formula & symmetry & theory & result \\
\hline
orthorhombic Fe$_{3}$Co$_{2}$Pt$_{3}$ & Immm & r2SCAN meta-GGA & mean Bader charge (Fe) 0.70 e; mean Bader charge (Co) 0.21 e; mean Bader charge (Pt) -0.84 e \\
Ca2Pd3P & R-3m & r2SCAN meta-GGA & mean Bader charge (Ca) 1.35 e; mean Bader charge (Pd) -0.67 e; mean Bader charge (P) -0.68 e \\
tetragonal RuRh$_{4}$Al$_{5}$ & P4/mmm & r2SCAN meta-GGA & mean Bader charge (Ru) -2.37 e; mean Bader charge (Rh) -2.02 e; mean Bader charge (Al) 2.09 e \\
monoclinic C$_{9}$H$_{12}$O$_{5}$ & P2$_{1}$ & r²SCAN+rVV10 & mean Bader charge (C) 0.55 e; mean Bader charge (H) 0.07 e; mean Bader charge (O) -1.17 e \\